Compound; Symmetry; Method; Result
HfFe4In; F-43m; DFT-r2SCAN; "occupation n_5d per Hf atom 3.3; band center ε_5d − EF of occupied Hf states -2.38 eV; occupation n_3d per Fe atom 6.8; band center ε_3d − EF of occupied Fe states -2.39 eV; occupation n_5s per In atom 1.2; band center ε_5s − EF of occupied In states -6.76 eV"
Star-of-David 1T-tantalum(IV) selenide; P-1; r2SCAN+rVV10; "occupation n_5d per Ta atom 3.9; occupation n_4p per Se atom 4.3; band center ε_4p − EF of occupied Se states -3.60 eV"
YCoSi2; Cmcm; DFT-r2SCAN; "occupation n_4d per Y atom 2.2; band center ε_4d − EF of occupied Y states -2.86 eV; occupation n_3d per Co atom 8.1; band center ε_3d − EF of occupied Co states -1.75 eV; occupation n_3p per Si atom 2.9; band center ε_3p − EF of occupied Si states -3.61 eV"
Pd6BiSb; P4/mmm; DFT-r2SCAN; "occupation n_5s per Sb atom 1.6; band center ε_5s − EF of occupied Sb states -10.18 eV; occupation n_5p per Sb atom 3.1; band center ε_5p − EF of occupied Sb states -4.94 eV"
BiNiSe; P213; DFT-r2SCAN; "occupation n_6s per Bi atom 1.9; band center ε_6s − EF of occupied Bi states -11.09 eV; occupation n_6p per Bi atom 2.9; band center ε_6p − EF of occupied Bi states -3.49 eV; occupation n_3d per Ni atom 8.9; band center ε_3d − EF of occupied Ni states -1.95 eV"
LaRh3SiB; Cmcm; DFT-r2SCAN; "occupation n_3p per Si atom 2.6; band center ε_3p − EF of occupied Si states -3.76 eV; occupation n_2p per B atom 2.3; band center ε_2p − EF of occupied B states -4.58 eV"
Na3LiWO5; P-1; DFT-r2SCAN; "occupation n_5d per W atom 3.1; band center ε_5d − E_VBM of occupied W states -3.97 eV; occupation n_2p per O atom 5.1; band center ε_2p − E_VBM of occupied O states -1.90 eV"
Pt2HfSn; Cmcm; DFT-r2SCAN; "occupation n_5p per Sn atom 2.7; band center ε_5p − EF of occupied Sn states -3.84 eV"